Simulation summary

We ran r2SCAN+rVV10+SOC on MgZnC4N4S4 in I-4 (remark: doubtful: it relaxed to a cell whose proportions differ from the given one's by over 8%) and found that its volume of the unit cell is 509.6 Å³ and its number of formula units Z is 2.
When ZrAs2Se5 in P-6m2 is calculated with r2SCAN+rVV10, the cell volume (8 atoms) is 192.2 Å³ and the volume per atom is 24.03 Å³.